First-principles data

Compound & Space group & Functional & Remark & Result \\
\hline
Au₂Ba₃P₄ & #12 & r2SCAN & - & conventional cell volume 451.2 Å³; number of formula units Z 2 \\
C6N6O3 & P21 & r²SCAN+rVV10 & - & conventional cell volume 375.6 Å³; number of formula units Z 2 \\
Ni₂Co₃ & #123 & r2SCAN & - & conventional cell volume 106.8 Å³; number of formula units Z 2 \\
BaSnF₄ (barium tin tetrafluoride) & #38 & r2SCAN & - & conventional cell volume 229.2 Å³; number of formula units Z 2 \\
AlSnIr₂Fe₂Ti₂ & #115 & r2SCAN & - & conventional cell volume 113.0 Å³; number of formula units Z 1; volume per atom 14.12 Å³ \\
Ca₂SrBaGe₂ & #31 & PBEsol & - & conventional cell volume 370.9 Å³; number of atoms in the cell 12; volume per atom 30.91 Å³ \\
As2S2Te & R3m & optB88-vdW & - & conventional cell volume (hexagonal axes) 359.2 Å³; number of formula units Z 3; volume per atom 23.95 Å³ \\
CuPt-ordered In₀.₅Ga₀.₅Sb & - & LDA & - & conventional cell volume (hexagonal axes, 12 atoms) 364.5 Å³ \\
B20 cobalt monosilicide & - & PBEsol & - & conventional cell volume 84.29 Å³; number of atoms in the cell 8 \\
HgCu₂O₄ & #88 & r2SCAN & - & conventional cell volume (28 atoms) 310.2 Å³; volume per atom 11.08 Å³ \\
Ge₉Sn₂Si & #8 & PBEsol & - & conventional cell volume 585.7 Å³; number of formula units Z 2 \\
CrNb₂B₆ & #191 & LDA & - & conventional cell volume (Z = 1) 75.76 Å³; volume per atom 8.418 Å³ \\
Sr₂SiO₃Cl₂ & #87 & r2SCAN & - & conventional cell volume (64 atoms) 1197 Å³ \\
Zn₂Cr₄CO & #164 & PBEsol & not the ground state; doubtful & conventional cell volume (8 atoms) 83.89 Å³ \\
Co5PtNi4 & P3m1 & EAM (force field) & - & conventional cell volume 114.0 Å³; number of formula units Z 1 \\
AlPdSrBa & #160 & r²SCAN+SOC & - & conventional cell volume (hexagonal axes, 12 atoms) 442.2 Å³ \\
InGaScAlO6 & R3 & MACE-MPA-0 (machine-learned potential) & - & conventional cell volume (hexagonal axes, Z = 3) 327.1 Å³ \\
Ta4GaSi & I422 & BEEF-vdW & - & conventional cell volume 199.9 Å³; number of formula units Z 2 \\
WTe₂ (tungsten(IV) telluride) & #62 & PBE & - & conventional cell volume 352.4 Å³; number of atoms in the cell 12; volume per atom 29.37 Å³ \\
Ru₃W & #221 & PBE & - & conventional cell volume (Z = 1) 57.35 Å³ \\
Co7Ge4 & P63/mmc & r2SCAN & - & conventional cell volume (22 atoms) 258.9 Å³; volume per atom 11.77 Å³ \\
CdZnSSe & #8 & Stillinger-Weber (force field) & - & conventional cell volume 380.5 Å³; number of atoms in the cell 16 \\
ordered Cd₀.₅Zn₀.₅Te & #160 & PBE & - & conventional cell volume (hexagonal axes, 12 atoms) 393.8 Å³; volume per atom 32.82 Å³ \\
Li8SnO6 & R-3 & MACE-MPA-0 (machine-learned potential) & - & conventional cell volume (hexagonal axes, 45 atoms) 410.7 Å³ \\